Calculated properties

cubic S4 Ta1 Tl3 [I4̄3m] was studied in PBEsol, where its unit cell volume equals 439.0 Å³ and its number of atoms in the cell equals 16.
Within r2SCAN, tetragonal Pt3 Rh1 [I4/mmm] is found to have a unit cell volume of 119.9 Å³ and a number of atoms in the cell of 8.
orthorhombic Mn1 Mo1 V2 [Pmma] was studied in PBEsol, where its unit cell volume (8 atoms) equals 102.1 Å³.
cubic H3 I1 Li4 [Pm3̄m] was studied in LDA, where its unit cell volume equals 118.8 Å³ and its number of formula units Z equals 1.
orthorhombic Cs1 Ga1 O2 [Cmc2₁] was studied in r2SCAN, where its unit cell volume (128 atoms) equals 2744 Å³.
orthorhombic Bi1 Cd1 P1 Si1 [I2₁2₁2₁] was studied in PET-OMat-S (machine-learned potential), where its unit cell volume (16 atoms) equals 441.6 Å³ and its volume per atom equals 27.60 Å³.
Within LDA+U, RbNaTiO3 [C2/c] is found to have a unit cell volume of 343.0 Å³ and a number of atoms in the cell of 24.
Within PET-OMAD-S (machine-learned potential), rhombohedral thallium antimony telluride [R3̄m] is found to have a unit cell volume (hexagonal axes) of 386.6 Å³ and a number of atoms in the cell of 12.
Within MACE-MPA-0 (machine-learned potential), monoclinic Lu1 Nb1 O8 Ta1 Y1 [P2] is found to have a unit cell volume (Z = 1) of 148.9 Å³ and a volume per atom of 12.41 Å³.
Within LDA, tetragonal tantalum phosphide [I4₁md] is found to have a unit cell volume (Z = 4) of 121.5 Å³.
ZrReB4 [P-6m2] was studied in SevenNet-l3i5 (machine-learned potential), where its unit cell volume (Z = 2) equals 121.9 Å³.
In4Sb3Se [I-42m] was studied in GAM, where its unit cell volume equals 617.8 Å³ and its number of atoms in the cell equals 16.
tetragonal N5 Nb4 V1 [I4/mmm] was studied in MACE-MPA-0 (machine-learned potential), where its unit cell volume equals 212.2 Å³ and its number of formula units Z equals 2.
orthorhombic Ag2 Cu3 Rh4 [Imm2] was studied in PET-OMat-S (machine-learned potential), where its unit cell volume equals 255.9 Å³ and its number of atoms in the cell equals 18.
tetragonal Hf1 O6 Pb2 Ti1 [P4mm] was studied in SevenNet-0 (machine-learned potential), where its unit cell volume equals 138.8 Å³, its number of atoms in the cell equals 10 and its volume per atom equals 13.88 Å³.
monoclinic Ge3 Si5 Ti4 [Cm] was studied in PET-OMat-S (machine-learned potential), where its unit cell volume equals 362.9 Å³ and its number of formula units Z equals 2.
orthorhombic Au1 Br3 Li2 [C222] was studied in HSE06, where its unit cell volume equals 673.2 Å³, its number of formula units Z equals 4 and its volume per atom equals 28.05 Å³.
hexagonal Ca1 Pd5 [P6/mmm] was studied in PBE, where its unit cell volume equals 110.4 Å³ and its number of atoms in the cell equals 6.
monoclinic Mo1 Te4 W1 [Cm] was studied in PBE+D3(BJ), where its unit cell volume equals 292.3 Å³ and its number of formula units Z equals 2.
Within MACE-MPA-0 (machine-learned potential), orthorhombic Al1 As1 In2 P2 [Imm2] is found to have a unit cell volume of 305.0 Å³, a number of atoms in the cell of 12 and a volume per atom of 25.41 Å³.
orthorhombic O8 Si1 Sn3 [Pmmm] was studied in rigid-ion Morse (force field), where its unit cell volume equals 132.7 Å³ and its number of formula units Z equals 1.
trigonal Al1 Se3 Si1 [P3̄1m] was studied in r2SCAN, where its unit cell volume (10 atoms) equals 239.4 Å³ and its volume per atom equals 23.94 Å³.
Within r2SCAN, tetragonal La1 Ni2 Si2 [I4/mmm] is found to have a unit cell volume of 162.8 Å³, a number of formula units Z of 2 and a volume per atom of 16.28 Å³.
monoclinic Co1 Ge2 Mg1 O6 [P2₁/c] was studied in r²SCAN+U, where its unit cell volume equals 455.6 Å³ and its number of atoms in the cell equals 40.